Calculations on YbTcRhSi2 in I-4m2, #119 with r²SCAN yield an atomic volume of 16.8 Å^3/atom.

Calculations on an orthorhombic PdSe2(001)/cubic MgAl2O4(100) stack with r²SCAN+rVV10 with HSE06 band edges yield a VBM of PdSe2 relative to MgAl2O4 of 3.59 eV.

With r²SCAN, we obtain for Li4PdHfO6 in C2 an atomic volume of 9.5 Å^3/atom.

With HSE, we obtain for 2H-VS2 in P63/mmc a calculated minimum vertical gap between the valence and conduction bands of 0.92 eV.

Calculations on Lu2CdS4 in Fd-3m with r²SCAN yield a quadrupole asymmetry parameter for sulfur of 0.00, an absolute value of eQV_zz/h at the sulfur nucleus of 9.00 MHz and a position of the highest-frequency peak in the sulfur NQR spectrum of 4.50 MHz.

With GGA-PBEsol, we obtain for a freestanding sheet of Bi2Sb2STe5 an enthalpy of formation of -0.15 eV/atom.

With r²SCAN, we obtain for Rb2KHg2F7 in I4/mmm, #139 a calculated direct gap Eg,dir with spin-orbit coupling included of 3.27 eV.

With r²SCAN, we obtain for ErMo6Se8 in R-3 an average interband dielectric loss factor ε″ over the 800–2500 nm band of 3.8.